permingeatite (Cu$_3$SbSe$_4$); r2SCAN; product of λ and the phonons' mean square energy in r2SCAN 42 meV²; logarithmic mean energy of the phonons that couple in r2SCAN 11.0 meV